Simulation summary

Task: estimate the r2SCAN meta-GGA result for chalcopyrite zinc germanium nitride (remark: signs depend on the cell's orientation).
Answer: second-harmonic generation coefficient d14 5.55 pm/V

Q: What does r2SCAN meta-GGA give for CaZrAs2O8 in I-4m2 (remark: signs depend on the cell's orientation)?
A: The second-harmonic generation coefficient d31 is -2.88 pm/V.

Q: What does r2SCAN meta-GGA give for Hf4Ca4O11 in Pm (remark: signs depend on the cell's orientation)?
A: The second-harmonic generation coefficient d12 is -15.3 pm/V, the second-harmonic generation coefficient d33 is -12.5 pm/V, the second-harmonic generation coefficient d11 is 11.1 pm/V, the second-harmonic generation coefficient d31 is -8.12 pm/V, the second-harmonic generation coefficient d13 is -7.47 pm/V and the second-harmonic generation coefficient d32 is -3.74 pm/V.

Q: What does r2SCAN meta-GGA give for Sn2BeMgAs4 in I-4 (remark: signs depend on the cell's orientation)?
A: The second-harmonic generation coefficient d14 is 72.2 pm/V and the second-harmonic generation coefficient d31 is 33.9 pm/V.

Q: What does r2SCAN meta-GGA give for orthorhombic barium indate (remark: signs depend on the cell's orientation)?
A: The second-harmonic generation coefficient d31 is -2.12 pm/V, the second-harmonic generation coefficient d33 is -0.75 pm/V and the second-harmonic generation coefficient d32 is -0.47 pm/V.

Q: What does r2SCAN meta-GGA give for Zn4O3S in I-42m (remark: signs depend on the cell's orientation)?
A: The second-harmonic generation coefficient d14 is 14.8 pm/V.

Task: estimate the r2SCAN meta-GGA result for Bi2AgSbO6 in R3 (remark: signs depend on the cell's orientation).
Answer: second-harmonic generation coefficient d22 -5.39 pm/V, second-harmonic generation coefficient d31 -5.15 pm/V, second-harmonic generation coefficient d33 -1.82 pm/V and second-harmonic generation coefficient d11 0.75 pm/V

Q: What does r2SCAN meta-GGA give for AgSiP in R3m (remark: signs depend on the cell's orientation)?
A: The second-harmonic generation coefficient d33 is -28.1 pm/V, the second-harmonic generation coefficient d31 is -7.14 pm/V and the second-harmonic generation coefficient d22 is 6.60 pm/V.

Task: estimate the r2SCAN meta-GGA result for Ag3PO4 in P-43n (remark: signs depend on the cell's orientation).
Answer: second-harmonic generation coefficient d14 -8.67 pm/V

Q: What does r2SCAN meta-GGA give for BaGa2O4 (barium gallate) in Cmc2_1 (remark: signs depend on the cell's orientation)?
A: The second-harmonic generation coefficient d33 is 2.54 pm/V, the second-harmonic generation coefficient d32 is -1.96 pm/V and the second-harmonic generation coefficient d31 is -0.44 pm/V.

Task: estimate the r2SCAN meta-GGA result for Cu2Sr2SeSF2 in P4mm (remark: signs depend on the cell's orientation).
Answer: second-harmonic generation coefficient d33 0.71 pm/V and second-harmonic generation coefficient d31 0.01 pm/V

Q: What does r2SCAN meta-GGA give for MgAg2GeS4 in I-4 (remark: signs depend on the cell's orientation)?
A: The second-harmonic generation coefficient d14 is 10.1 pm/V and the second-harmonic generation coefficient d31 is -4.05 pm/V.